Computed values

With r2SCAN + spin-orbit coupling, we obtain for positive charge carriers (holes) in Mg₂TiGeN₄ [Pmn2₁] an absolute Seebeck coefficient S(T = 900 K) at doping level N = 1e+18 cm⁻³ of 804 μV/K, an absolute Seebeck coefficient S(T = 900 K) at doping level N = 1e+19 cm⁻³ of 606 μV/K, an absolute Seebeck coefficient S(T = 900 K) at doping level N = 1e+20 cm⁻³ of 409 μV/K and an absolute Seebeck coefficient S(T = 900 K) at doping level N = 1e+21 cm⁻³ of 219 μV/K.

Calculations on holes in ScF3 [R-3c] with HSE06 + spin-orbit coupling (remark: The holes are so heavy that they may hop rather than move in bands, which the calculation assumes) yield an absolute Seebeck coefficient S(T = 900 K) at doping level N = 1e+18 cm⁻³ of 915 μV/K, an absolute Seebeck coefficient S(T = 900 K) at doping level N = 1e+19 cm⁻³ of 717 μV/K, an absolute Seebeck coefficient S(T = 900 K) at doping level N = 1e+20 cm⁻³ of 518 μV/K and an absolute Seebeck coefficient S(T = 900 K) at doping level N = 1e+21 cm⁻³ of 320 μV/K.

With HSE06 + spin-orbit coupling, we obtain for electrons in Zr3O3N2 [Cmcm] an absolute Seebeck coefficient S(T = 900 K) at doping level N = 1e+18 cm⁻³ of -711 μV/K, an absolute Seebeck coefficient S(T = 900 K) at doping level N = 1e+19 cm⁻³ of -513 μV/K, an absolute Seebeck coefficient S(T = 900 K) at doping level N = 1e+20 cm⁻³ of -317 μV/K and an absolute Seebeck coefficient S(T = 900 K) at doping level N = 1e+21 cm⁻³ of -134 μV/K.

With r2SCAN + spin-orbit coupling, we obtain for positive charge carriers (holes) in CaTiWO₆ [P3̄1c] an absolute Seebeck coefficient S(T = 900 K) at doping level N = 1e+18 cm⁻³ of 859 μV/K, an absolute Seebeck coefficient S(T = 900 K) at doping level N = 1e+19 cm⁻³ of 661 μV/K, an absolute Seebeck coefficient S(T = 900 K) at doping level N = 1e+20 cm⁻³ of 463 μV/K and an absolute Seebeck coefficient S(T = 900 K) at doping level N = 1e+21 cm⁻³ of 266 μV/K.

Calculations on positive charge carriers (holes) in Tm(OH)₂Cl [P2₁/m] with DFT-HSE06 yield an absolute Seebeck coefficient S(T = 900 K) at doping level N = 1e+18 cm⁻³ of 759 μV/K, an absolute Seebeck coefficient S(T = 900 K) at doping level N = 1e+19 cm⁻³ of 561 μV/K, an absolute Seebeck coefficient S(T = 900 K) at doping level N = 1e+20 cm⁻³ of 365 μV/K and an absolute Seebeck coefficient S(T = 900 K) at doping level N = 1e+21 cm⁻³ of 185 μV/K.

With r2SCAN + spin-orbit coupling, we obtain for conduction electrons in ordered Ba₀.₅Sr₀.₅O₂ [C2/m] an absolute Seebeck coefficient S(T = 900 K) at doping level N = 1e+18 cm⁻³ of -769 μV/K, an absolute Seebeck coefficient S(T = 900 K) at doping level N = 1e+19 cm⁻³ of -570 μV/K, an absolute Seebeck coefficient S(T = 900 K) at doping level N = 1e+20 cm⁻³ of -373 μV/K and an absolute Seebeck coefficient S(T = 900 K) at doping level N = 1e+21 cm⁻³ of -180 μV/K.

With r2SCAN + spin-orbit coupling, we obtain for positive charge carriers (holes) in ZrOTe [P4/nmm] (remark: The undoped crystal's own electrons and holes change the coefficient by 10 μV/K or more up to 10¹⁸ per cm³ at 600 K and up to 10¹⁹ at 900 K, and the second set's often at heavier doping and lower temperature too. Those values hang on the gap, and on giving electrons and holes the same relaxation time. r2SCAN usually makes a gap too narrow. HSE06 gives these bands a gap of 1.04 eV) an absolute Seebeck coefficient S(T = 900 K) at doping level N = 1e+18 cm⁻³ of 246 μV/K, an absolute Seebeck coefficient S(T = 900 K) at doping level N = 1e+19 cm⁻³ of 377 μV/K, an absolute Seebeck coefficient S(T = 900 K) at doping level N = 1e+20 cm⁻³ of 285 μV/K and an absolute Seebeck coefficient S(T = 900 K) at doping level N = 1e+21 cm⁻³ of 133 μV/K.

With HSE06 + spin-orbit coupling, we obtain for positive charge carriers (holes) in Ba₂TiOF₆ [Cc] an absolute Seebeck coefficient S(T = 900 K) at doping level N = 1e+18 cm⁻³ of 792 μV/K, an absolute Seebeck coefficient S(T = 900 K) at doping level N = 1e+19 cm⁻³ of 594 μV/K, an absolute Seebeck coefficient S(T = 900 K) at doping level N = 1e+20 cm⁻³ of 395 μV/K and an absolute Seebeck coefficient S(T = 900 K) at doping level N = 1e+21 cm⁻³ of 197 μV/K.

With HSE06 + spin-orbit coupling, we obtain for positive charge carriers (holes) in CuGaTeS [Cc] an absolute Seebeck coefficient S(T = 900 K) at doping level N = 1e+18 cm⁻³ of 670 μV/K, an absolute Seebeck coefficient S(T = 900 K) at doping level N = 1e+19 cm⁻³ of 473 μV/K, an absolute Seebeck coefficient S(T = 900 K) at doping level N = 1e+20 cm⁻³ of 288 μV/K and an absolute Seebeck coefficient S(T = 900 K) at doping level N = 1e+21 cm⁻³ of 142 μV/K.

Calculations on conduction electrons in NbV₃O₁₀ [P4̄m2] with HSE06 + spin-orbit coupling yield an absolute Seebeck coefficient S(T = 900 K) at doping level N = 1e+18 cm⁻³ of -742 μV/K, an absolute Seebeck coefficient S(T = 900 K) at doping level N = 1e+19 cm⁻³ of -544 μV/K, an absolute Seebeck coefficient S(T = 900 K) at doping level N = 1e+20 cm⁻³ of -345 μV/K and an absolute Seebeck coefficient S(T = 900 K) at doping level N = 1e+21 cm⁻³ of -149 μV/K.

Calculations on positive charge carriers (holes) in CdGa₄As₄Se [R3m] with HSE06 + spin-orbit coupling yield an absolute Seebeck coefficient S(T = 900 K) at doping level N = 1e+18 cm⁻³ of 588 μV/K, an absolute Seebeck coefficient S(T = 900 K) at doping level N = 1e+19 cm⁻³ of 396 μV/K, an absolute Seebeck coefficient S(T = 900 K) at doping level N = 1e+20 cm⁻³ of 220 μV/K and an absolute Seebeck coefficient S(T = 900 K) at doping level N = 1e+21 cm⁻³ of 101 μV/K.

Calculations on positive charge carriers (holes) in Y₂CrO₆ [C2/c] with r2SCAN + spin-orbit coupling yield an absolute Seebeck coefficient S(T = 900 K) at doping level N = 1e+18 cm⁻³ of 854 μV/K, an absolute Seebeck coefficient S(T = 900 K) at doping level N = 1e+19 cm⁻³ of 656 μV/K, an absolute Seebeck coefficient S(T = 900 K) at doping level N = 1e+20 cm⁻³ of 458 μV/K and an absolute Seebeck coefficient S(T = 900 K) at doping level N = 1e+21 cm⁻³ of 258 μV/K.